Computed values

| crystal | symmetry | method | result |
|---|---|---|---|
| cubic Laves phase TaCo₂ | - | vdW-DF-cx | conventional cell volume (Z = 8) 294.2 Å³; volume per atom 12.26 Å³ |
| Zn₃CdS₄ | P-43m | PBEsol | volume of the unit cell 167.1 Å³; number of formula units Z 1; volume per atom 20.89 Å³ |